HSE06 run on Cd3Be3Se2Te4 in Cm finished: density = 5.427 g/cm³, mean distance to the nearest neighbour = 2.430 Å, lattice constant a = 15.69 Å, lattice constant b = 4.162 Å, lattice constant c = 10.03 Å, β of the conventional cell = 105.3 °